crystal  space group  case  theory  remark  result
Ba3Te4O11  P-1  at 300 K  r2SCAN meta-GGA  -  lattice thermal conductivity 0.77 W m-1 K-1; monoisotopic lattice thermal conductivity 0.77 W m-1 K-1; lattice thermal conductivity at a grain size of 100 nm 0.70 W m-1 K-1; phonon thermal diffusivity D<sub>ph</sub> 0.43 mm²/s; volumetric heat capacity at constant volume 1.81 MJ/(m³ K); mode-heat-capacity-weighted average anharmonic linewidth as a percentage of frequency 5.2
rhombohedral cesium hexabromotungstate(V) (CsWBr<sub>6</sub>)  R-3m  -  r2SCAN meta-GGA  -  mean density of states in a window of roughly ±0.2 eV centred on E<sub>F</sub> 1.309 states/eV per atom
rhombohedral ordered Sn<sub>0.5</sub>Ge<sub>1.5</sub>O<sub>3</sub>  R3  at 1 gigapascals  optB88-vdW  without LO-TO splitting  ω<sub>max</sub>(Γ) 604 cm^-1
hexagonal Zr<sub>3</sub>C<sub>2</sub>Bi  P6<sub>3</sub>/mmc  -  r2SCAN meta-GGA  -  zz component of the C electric-field-gradient tensor in its principal axis system 0.47 ×10²¹ V/m²; η<sub>Q</sub>(C) 0.00; zz component of the Bi electric-field-gradient tensor in its principal axis system -54.8 ×10²¹ V/m²; η<sub>Q</sub>(Bi) 0.00; size of the Bi NMR quadrupolar coupling C<sub>Q</sub> 560 MHz; highest-frequency Bi NQR line 93.3 MHz
monoclinic Ca<sub>2</sub>Ti<sub>3</sub>O<sub>8</sub>  C2/m  calcium antisite on the titanium site, Wyckoff position 4h (0, 0.27, 0.5)  r2SCAN with HSE06 band edges  further charges may be stable  (-1/-2) defect level above the top of the valence band 1.17 eV; (-1/-2) defect level below the bottom of the conduction band 3.25 eV
monoclinic C<sub>11</sub>H<sub>13</sub>BrN<sub>2</sub>O<sub>2</sub>  P2<sub>1</sub>  -  HSE06 hybrid DFT  -  theoretical direct band gap 4.18 eV; theoretical electronic band gap E<sub>g</sub> with SOC included 4.18 eV
monoclinic C<sub>2</sub>H<sub>4</sub>O<sub>2</sub>SSe  Pc  uniaxial [010] strain of -3%, laterally clamped  HSE06+BSE  -  binding energy of the lowest zero-momentum exciton 1.881 eV; 589 nm refractive index with excitonic contributions included 1.897
M'-type lutetium orthotantalate  -  (100) plane strained biaxially by +2.4%, remaining dimensions unchanged  AM05  -  theoretical E<sub>gap</sub> 4.17 eV
Zr2MnIr3  R-3m  -  r2SCAN meta-GGA  -  d ln μ/d ln V of the magnetic moment μ 1.00; bulk modulus of elasticity 220 GPa
orthorhombic SrCaZnP<sub>2</sub>  Cmc2<sub>1</sub>  -  r2SCAN + SOC  The undoped crystal's own electrons and holes change the coefficient by 10 μV/K or more up to 10¹⁸ per cm³ at 600 K and up to 10¹⁹ at 900 K, and the second set's often at heavier doping and lower temperature too. Those values hang on the gap, and on giving electrons and holes the same relaxation time. r2SCAN usually makes a gap too narrow. HSE06 gives these bands a gap of 0.99 eV  undoped Seebeck coefficient at 300 K 134 uV/K; undoped Seebeck coefficient at 600 K 39 uV/K
Y4Pd12Si  Im-3m  -  r2SCAN meta-GGA  -  wavelength at the reflectance minimum 690 nm; dip reflectance 50 %
cubic dipotassium hexabromorhenate  -  -  r2SCAN+rVV10 and HSE06  has imaginary modes  electronic part of the relative permittivity (ε<sub>el</sub>) 3.59; optical index n 1.90; refractive index anisotropy (Δn) 0.000; sub-bandgap reflectance 0.096; electronic dipole polarizability 30.2 Å³ per formula unit; maximum polar-mode LO frequency ω<sub>LO</sub> 238 cm^-1
Y2Si3Al3  Pmmm  -  DFT-LDA  -  mean density of states in a window of roughly ±0.2 eV centred on E<sub>F</sub> 0.400 states/eV per atom
tetragonal Ag<sub>2</sub>ZnSiTe<sub>4</sub>  I-4  interstitial hydrogen, in the growth regime where the defect forms most readily  r2SCAN+rVV10 with HSE06 band edges  -  defect formation energy with E<sub>F</sub> halfway between the VBM and CBM 1.45 eV
Hf3MnCo2  P4/mmm  -  r2SCAN meta-GGA  -  size of the Co NMR quadrupolar coupling C<sub>Q</sub> 13.3 MHz; highest-frequency Co NQR line 2.85 MHz
triclinic CsInBr<sub>3</sub>  P-1  -  PET-OMAD-S (machine-learned potential)  -  E<sub>form</sub> -1.33 eV per atom
Ca2GeSiN4  I-4  -  HSE06 hybrid DFT  -  theoretical E<sub>gap</sub> 5.01 eV
LaYbSe3  Cmcm  -  HSE06 hybrid DFT  -  theoretical direct band gap 1.20 eV
NiVO4  C2/m  -  r2SCAN+U  -  average Bader volume of Ni 7.5 Å^3; average Bader volume of V 6.7 Å^3; average Bader volume of O 12.9 Å^3
rhombohedral EuSn<sub>3</sub>I<sub>8</sub>  R-3m  -  HSE06 hybrid DFT  -  theoretical E<sub>gap</sub> 2.15 eV
cubic CoRhGaAl  F-43m  -  r2SCAN meta-GGA  -  intensity reflection coefficient at 450 nm 45 %; intensity reflection coefficient at 550 nm 50 %; intensity reflection coefficient at 633 nm 56 %; intensity reflection coefficient at 650 nm 58 %
orthorhombic tin(IV) oxide (SnO<sub>2</sub>)  Pbcn  600 K  r2SCAN meta-GGA  -  cubic anharmonic force as a percentage of the harmonic force at classical thermal displacements 18; four-phonon percentage of the total scattering rate of heat-carrying phonons 5; percentage contribution of tunneling to thermal conductivity 9
B11 TiAu (100)  -  6.6 Å slab  r2SCAN+SOC  -  surface formation energy 2.04 J/m²
monoclinic Y<sub>3</sub>Cu<sub>3</sub>Ga  C2/m  -  r2SCAN meta-GGA  -  n(Y 4d) per atom summed over filled states 2.1; occupied Y 4d band centre relative to E<sub>F</sub> -1.85 eV; n(Cu 3d) per atom summed over filled states 9.7; occupied Cu 3d band centre relative to E<sub>F</sub> -3.26 eV; n(Ga 4s) per atom summed over filled states 1.2; occupied Ga 4s band centre relative to E<sub>F</sub> -6.54 eV
monoclinic SrHfNb<sub>2</sub>O<sub>8</sub>  C2/m  -  DFT (PBEsol)  -  E<sub>form</sub> -2.96 eV per atom
cubic ScTiRu<sub>2</sub>  Fm-3m  -  r2SCAN meta-GGA  -  n(Sc 3d) per atom summed over filled states 1.9; occupied Sc 3d band centre relative to E<sub>F</sub> -2.09 eV; n(Ti 3d) per atom summed over filled states 2.7; occupied Ti 3d band centre relative to E<sub>F</sub> -2.00 eV; n(Ru 4d) per atom summed over filled states 7.5; occupied Ru 4d band centre relative to E<sub>F</sub> -2.09 eV
orthorhombic iodine(I) chloride (ICl)  Cmcm  -  r2SCAN+D3(BJ)  without LO-TO splitting  ω<sub>max</sub>(Γ) 262 cm^-1
monoclinic AgCdAlTe<sub>3</sub>  Cm  silicon on the aluminum site  r2SCAN+rVV10 with HSE06 band edges  -  emission bandwidth at 300 K for hole capture by a center of charge 0 0.33 eV
tetragonal iron monoaluminide (FeAl)  P4/mmm  tin dissolved at low concentration  r2SCAN meta-GGA  it replaces Al  solution energy at the solubility limit 1.15 eV; solute relaxation volume 9.1 Å³ per solute atom
monoclinic AuSbS<sub>2</sub>  C2/c  -  r2SCAN+rVV10 and r2SCAN  -  ν of the strongest IR band 257 cm^-1; infrared intensity I<sub>IR</sub> of the strongest IR-active phonon 141 km/mol; IR intensity summed over all modes 653 km/mol; maximum polar-mode LO frequency ω<sub>LO</sub> 347 cm^-1
triclinic C<sub>13</sub>H<sub>16</sub>Ru  P-1  -  r2SCAN+rVV10  -  electron mass 15° off the [11−1] direction 5.3 mₑ; effective mass of electrons at an angle of 21° to the crystallographic b axis 10 mₑ; electron mass 18° off the [101] direction 15 mₑ
monoclinic ordered Hg<sub>0.4</sub>Zn<sub>0.6</sub>O  P2<sub>1</sub>  -  r2SCAN+rVV10  -  theoretical E<sub>gap</sub> 0.58 eV